{"formula": "TaSi3Ge4", "sg": "Pm", "xc": "DFT (r2SCAN)", "conventional cell volume (8 atoms) [Å³]": 181.2, "volume per atom [Å³]": 22.65}